{"formula": "trigonal zirconium niobium molybdenum sulfide (ZrNb2MoS8)", "sg": "P3m1", "xc": "PBEsol+SOC", "M_tot per f.u. [μB]": 0.00}
{"formula": "tetragonal intermetallic RuPtCoAl3", "sg": "P4mm", "xc": "r²SCAN", "net moment [μB/formula unit]": 0.40}
{"formula": "rhombohedral potassium thallium bismuth chloride (KTl2BiCl6)", "sg": "R-3", "xc": "r²SCAN+rVV10", "total spin moment per formula unit [μB]": 0.00}
{"formula": "monoclinic intermetallic IrMn3Ag2", "sg": "Pm", "xc": "r²SCAN", "remark": "another spin order may be lower", "magnetic moment [μB per formula unit]": 3.95}
{"formula": "cubic intermetallic HfFe", "sg": "Fd-3m", "xc": "r²SCAN", "net moment [μB/formula unit]": 1.41}
{"formula": "BaAu2O4", "sg": "I41/a", "xc": "r²SCAN", "magnetic moment [μB/formula unit]": 0.00}
{"formula": "tetragonal manganese nickel palladium nitride (Mn6NiPdN2)", "sg": "P4/mmm", "xc": "r²SCAN", "total magnetization [μB per formula unit]": 0.28}
{"formula": "orthorhombic SRO", "sg": "Imma", "xc": "r²SCAN", "magnetic moment [μB/formula unit]": 2.0}
{"formula": "monoclinic tungsten diarsenide", "sg": "C2/m", "xc": "r²SCAN", "net moment per formula unit [μB]": 0.00}
{"formula": "Fe2RhCo", "sg": "Cmmm", "xc": "PBEsol", "remark": "another spin order may be lower", "net magnetic moment [μB per formula unit]": 8.36}
{"formula": "orthorhombic barium chromium manganese arsenide (BaCrMnAs2)", "sg": "Cccm", "xc": "r²SCAN", "magnetic moment [μB/formula unit]": 0.00}
{"formula": "monoclinic intermetallic LaAg10Zn2", "sg": "C2/m", "xc": "r²SCAN", "net magnetic moment [μB/formula unit]": 0.00}
{"formula": "monoclinic SrZrSi2O7", "sg": "P21/c", "xc": "PBE0", "total spin moment per formula unit [μB]": 0.00}
{"formula": "Ta5Mn4Co", "sg": "P4/mmm", "xc": "WC", "remark": "other calculations of this phase find no net moment", "magnetic moment [μB per formula unit]": 1.44}
{"formula": "cubic PbTiO3", "sg": "Pm-3m", "xc": "B3LYP", "magnetic moment [μB/formula unit]": 0.00}
{"formula": "orthorhombic tin tungstate", "xc": "HSE06", "magnetic moment per formula unit [μB]": 0.00}
{"formula": "orthorhombic zinc antimony nitride", "sg": "Imm2", "xc": "r²SCAN", "total magnetic moment [μB/formula unit]": 0.00}
{"formula": "monoclinic erbium manganese oxide (Er7Mn8O24)", "sg": "Pm", "xc": "r²SCAN+U", "remark": "4f moments left out", "total magnetic moment [μB/formula unit]": 29.00}
{"formula": "orthorhombic zinc gallate", "sg": "Imma", "xc": "r²SCAN+U", "magnetic moment [μB/formula unit]": 0.00}
{"formula": "Th6Mn23-type Hf6Co23", "xc": "r²SCAN", "remark": "the magnetic order is undecided", "magnetic moment per formula unit [μB]": 33.20}
{"formula": "monoclinic MgPH", "sg": "C2", "xc": "HSE06", "magnetic moment [μB per formula unit]": 0.00}
{"formula": "Hf2NbMn3", "sg": "R-3m", "xc": "PBEsol", "remark": "another spin order may be lower", "M_tot per f.u. [μB]": 1.94}
{"formula": "Fe3PdPtNi7", "sg": "Pmmm", "xc": "HSE06", "remark": "another spin order may be lower", "total magnetic moment [μB per formula unit]": 17.20}
{"formula": "hexagonal HfTi2Nb2C4As", "sg": "P63/mmc", "xc": "PBEsol", "total spin moment [μB/formula unit]": 0.00}
{"formula": "trigonal CrMoSi2C4", "sg": "P3m1", "xc": "MS-PBEl", "remark": "another spin order may be lower", "total magnetic moment [μB/formula unit]": 1.30}
{"formula": "Bi7Ru16AsO48", "sg": "Cm", "xc": "r²SCAN", "net magnetic moment [μB/formula unit]": 6.34}
{"formula": "orthorhombic Gd3Si2O8Br", "sg": "Pnma", "xc": "r²SCAN", "magnetic moment [μB per formula unit]": 0.00}
{"formula": "Cr2Cu2As3O", "sg": "P4/nmm", "xc": "r²SCAN+rVV10", "net moment [μB/formula unit]": 0.00}
{"formula": "URuGa5", "sg": "P4/mmm", "xc": "TM", "remark": "not the ground state", "net moment per formula unit [μB]": 1.79}
{"formula": "CuNBr", "sg": "P-3m1", "xc": "r²SCAN+D4", "M_tot per f.u. [μB]": 0.00}
{"formula": "rhombohedral cobalt vanadium ruthenium oxide (CoV2RuO6)", "sg": "R3", "xc": "PBEsol", "remark": "another spin order may be lower", "total spin moment [μB/formula unit]": 3.0}
{"formula": "MgCoTe3", "sg": "P-3", "xc": "r²SCAN+rVV10", "magnetic moment per formula unit [μB]": 0.00}